DFT results

Within HSE06 hybrid DFT, ordered Sn₀.₅Ge₀.₂₅Si₀.₂₅ in R3m is found to have a density of states within about 0.2 eV of the Fermi energy of 0.038 states/eV per atom.
ScHfB₄ in Immm was studied in HISS, where its density of states within about 0.2 eV of the Fermi energy equals 0.145 states/eV per atom.
Mn₂B₂Si in Cmmm (-0.8% biaxial strain in the (001) plane) was studied in HSE06 hybrid DFT, where its density of states within about 0.2 eV of the Fermi energy equals 0.186 states/eV per atom, its strain energy equals 2.521 meV per atom and its mean in-plane normal stress in the tension-positive convention equals -6.181 GPa.
Within HSE12s+SOC, CaLaPd2As2 in P-3m1 is found to have a density of states within about 0.2 eV of the Fermi energy of 0.214 states/eV per atom.
Within optPBE-vdW, YPt₆Sb in P4/mmm is found to have a density of states within about 0.2 eV of the Fermi energy of 0.459 states/eV per atom.
Nb₂MoRh in Fm3̄m was studied in MS2, where its density of states within about 0.2 eV of the Fermi energy equals 1.068 states/eV per atom and its average band velocity magnitude at EF equals 3.457 10⁵ m/s.
NbAl in Fd3̄m was studied in r2SCAN+D3(BJ)-ATM, where its density of states within about 0.2 eV of the Fermi energy equals 0.676 states/eV per atom.
Within optB86b-vdW, V2MoMn in Fm-3m is found to have a density of states within about 0.2 eV of the Fermi energy of 0.622 states/eV per atom and an average band velocity magnitude at EF of 4.856 10⁵ m/s.
Within vdW-DF-cx, TaPd2 in Immm (-0.75% biaxial strain in the (100) plane) is found to have a density of states within about 0.2 eV of the Fermi energy of 0.578 states/eV per atom, an average band velocity magnitude at EF of 5.186 10⁵ m/s, a strain energy of 1.975 meV per atom and a mean in-plane normal stress in the tension-positive convention of -2.640 GPa.
Within HSEsol, MgScAu₂ in P6₃/mmc is found to have a density of states within about 0.2 eV of the Fermi energy of 0.509 states/eV per atom.
VNi2Si2 in I4/mmm was studied in HSE06 hybrid DFT, where its density of states within about 0.2 eV of the Fermi energy equals 0.247 states/eV per atom, its spin polarisation near the Fermi level equals -33.81 %, its C11 equals 133.2 GPa, its C12 equals 212.6 GPa, its C13 equals 139.7 GPa and its C33 equals 343.9 GPa.
Within DFT-LDA, ordered Ba₀.₅Sr₀.₅Mg₂ in Imm2 (on the lattice of BaSrAl4) is found to have a density of states within about 0.2 eV of the Fermi energy of 0.791 states/eV per atom.
Within r2SCAN meta-GGA, Zr₂Zn₃Al₃ in Pmmm (-1.5% biaxial strain in the (100) plane) is found to have a density of states within about 0.2 eV of the Fermi energy of 0.279 states/eV per atom, a strain energy of 5.916 meV per atom and a mean in-plane normal stress in the tension-positive convention of -3.776 GPa.
TiPt₈ in I4/mmm (+1% uniaxial strain along [001]) was studied in MS1, where its density of states within about 0.2 eV of the Fermi energy equals 0.908 states/eV per atom.
Within GGA-PBEsol, Ti₈Cd in I4/mmm (remark: doubtful: the average over energy may be far from the value at the Fermi level itself, and can even change the other way) is found to have a density of states within about 0.2 eV of the Fermi energy of 1.333 states/eV per atom.
Hg₂GeSiAs₄ in I4̄2m (on the lattice of Cd2GeSiAs4) was studied in GGA-PBEsol, where its density of states within about 0.2 eV of the Fermi energy equals 0.216 states/eV per atom.
Sr2ZrTaO6 in Fm-3m (-1% uniaxial strain along [110]) was studied in HSE06 hybrid DFT, where its density of states within about 0.2 eV of the Fermi energy equals 0.176 states/eV per atom.
Within r2SCAN+rVV10, YNiGa₂ in R3̄m is found to have a density of states within about 0.2 eV of the Fermi energy of 0.529 states/eV per atom, an average band velocity magnitude at EF of 4.680 10⁵ m/s, a polarization-averaged intraband plasma energy of 4.675 eV, an unscreened plasma energy in the basal plane of 5.354 eV, a c-axis Drude plasma frequency of 2.867 eV and a ρ × λ (directional average) of 13.56 10⁻¹⁶ Ω m².
Within r2SCAN meta-GGA, CoPt₂Ni in P2/m (+2.4% biaxial strain in the (001) plane) is found to have a density of states within about 0.2 eV of the Fermi energy of 0.537 states/eV per atom, an average band velocity magnitude at EF of 4.950 10⁵ m/s, a spin polarisation near the Fermi level of -35.86 %, a largest atomic spin magnetic moment of 2.132 μB, a strain energy of 19.53 meV per atom and a mean in-plane normal stress in the tension-positive convention of 9.230 GPa.
Within GGA-PBEsol, Bi₂PS in R3̄m (on the lattice of Bi2AsS) (remark: doubtful) is found to have a density of states within about 0.2 eV of the Fermi energy of 0.471 states/eV per atom.
Within GGA-PBEsol, LaPdZnGe2 in I-4m2 (-2% biaxial strain in the (110) plane) is found to have a density of states within about 0.2 eV of the Fermi energy of 0.252 states/eV per atom, a strain energy of 8.537 meV per atom and a mean in-plane normal stress in the tension-positive convention of -3.685 GPa.
PuSi in Fm-3m was studied in r2SCAN meta-GGA (remark: not the ground state), where its density of states within about 0.2 eV of the Fermi energy equals 2.990 states/eV per atom, its average band velocity magnitude at EF equals 1.617 10⁵ m/s, its spin polarisation near the Fermi level equals 61.08 %, its largest atomic spin magnetic moment equals 4.837 μB and its relative energy E_rel (reference: Pnma structure) equals 531.4 meV per atom.
Within AM05, the (100) face of Co₂PtNi₃Al₆ in P2/m (18.3 Å film) is found to have a density of states within about 0.2 eV of the Fermi energy of 0.554 states/eV per atom, a spin polarisation near the Fermi level of -1.75 % and a largest atomic spin magnetic moment of 0.306 μB.
Sc₃S₄ in I4/mmm (-1.6% biaxial strain in the (100) plane) was studied in r2SCAN+D3(BJ), where its density of states within about 0.2 eV of the Fermi energy equals 0.257 states/eV per atom, its strain energy equals 7.651 meV per atom and its mean in-plane normal stress in the tension-positive convention equals -4.161 GPa.
Within GGA-PBEsol, ZrSi₃CGe₃ in Amm2 (remark: doubtful) is found to have a density of states within about 0.2 eV of the Fermi energy of 0.384 states/eV per atom.
Within HSE06 hybrid DFT, the (101̄0) face of platinum monoboride (PtB) in P3̄m1 (13.3 Å film) is found to have a density of states within about 0.2 eV of the Fermi energy of 0.154 states/eV per atom.
TaW₃C₂N₂ in P3m1 was studied in DFT-LDA, where its density of states within about 0.2 eV of the Fermi energy equals 0.307 states/eV per atom.
beta-dichromium nitride in P3̄1m (+3% uniaxial strain along [1-100], other dimensions held) was studied in GGA-PBEsol, where its density of states within about 0.2 eV of the Fermi energy equals 1.040 states/eV per atom, its strain energy equals 12.11 meV per atom and its applied uniaxial stress (σ > 0 for tension) equals 14.06 GPa.
Within SCAN+rVV10, Zr₃N₂ in R3̄m (at 1.5 GPa) (remark: doubtful: the average over energy may be far from the value at the Fermi level itself, and can even change the other way) is found to have a density of states within about 0.2 eV of the Fermi energy of 0.438 states/eV per atom.
ordered HgSe₀.₅Te₀.₅ in Pmmn was studied in DFT-LDA (remark: doubtful), where its density of states within about 0.2 eV of the Fermi energy equals 0.491 states/eV per atom.
The (100) surface of Fe4Ni5 in I4/mmm (11.3 Å film) was studied in HSE06 hybrid DFT, where its density of states within about 0.2 eV of the Fermi energy equals 0.186 states/eV per atom, its spin polarisation near the Fermi level equals 3.26 % and its largest atomic spin magnetic moment equals 3.340 μB.
Within AM05+SOC, indium nitride (InN) in P6̄m2 is found to have a density of states within about 0.2 eV of the Fermi energy of 0.192 states/eV per atom.